{"formula": "cubic Mg2Si", "xc": "SevenNet-l3i5 (machine-learned potential)", "wavenumber of the lowest-lying optical phonon at the Brillouin zone centre (negative if imaginary) [1/cm]": 192.5}
{"formula": "Ga", "sg": "Cmce", "case": "at 20 GPa", "xc": "DFT (PBEsol)", "wavenumber of the lowest-lying optical phonon at the Brillouin zone centre (negative if imaginary) [1/cm]": 98.32}
{"formula": "ordered Mg1.5Zn0.5GeO4", "sg": "R-3m", "xc": "MACE-MPA-0 (machine-learned potential)", "wavenumber of the lowest-lying optical phonon at the Brillouin zone centre (negative if imaginary) [1/cm]": 127.5}
{"formula": "rosiaite-type PbSb2O6", "xc": "DFT (PBEsol)", "wavenumber of the lowest-lying optical phonon at the Brillouin zone centre (negative if imaginary) [1/cm]": 75.97, "directionally averaged lattice thermal conductivity κL at 300 K [W m⁻¹ K⁻¹]": 5.449, "phonon thermal conductivity κph in the plane normal to c at 300 K [W m⁻¹ K⁻¹]": 6.885, "c-axis component of the lattice thermal conductivity tensor at 300 K [W m⁻¹ K⁻¹]": 2.576, "average lattice thermal conductivity of the isotopically pure crystal at 300 K [W m⁻¹ K⁻¹]": 5.473}
{"formula": "hexagonal TiB2", "xc": "DFT (PBEsol)", "wavenumber of the lowest-lying optical phonon at the Brillouin zone centre (negative if imaginary) [1/cm]": 526.1}
{"formula": "AgRhRu2", "sg": "P3m1", "xc": "r2SCAN meta-GGA", "wavenumber of the lowest-lying optical phonon at the Brillouin zone centre (negative if imaginary) [1/cm]": 60.01}
{"formula": "K2PdBr4", "sg": "P4/mmm", "case": "+1% uniaxial strain along [001]", "xc": "DFT (PBEsol)", "wavenumber of the lowest-lying optical phonon at the Brillouin zone centre (negative if imaginary) [1/cm]": 45.82}
{"formula": "PtRu5", "sg": "R32", "xc": "r2SCAN meta-GGA", "wavenumber of the lowest-lying optical phonon at the Brillouin zone centre (negative if imaginary) [1/cm]": 132.8}
{"formula": "Ca2N", "sg": "R-3m", "case": "+1.5% (0001) biaxial strain", "xc": "DFT (PBEsol)", "wavenumber of the lowest-lying optical phonon at the Brillouin zone centre (negative if imaginary) [1/cm]": 166.2}
{"formula": "Al3AgCo", "sg": "P3m1", "xc": "MACE-MPA-0 (machine-learned potential)", "wavenumber of the lowest-lying optical phonon at the Brillouin zone centre (negative if imaginary) [1/cm]": 135.4}
{"formula": "Al3CuPtRh", "sg": "P4mm", "xc": "DFT (PBEsol)", "wavenumber of the lowest-lying optical phonon at the Brillouin zone centre (negative if imaginary) [1/cm]": 82.78}
{"formula": "MgSiAs2", "sg": "P3m1", "xc": "DFT (PBEsol)", "wavenumber of the lowest-lying optical phonon at the Brillouin zone centre (negative if imaginary) [1/cm]": 41.91}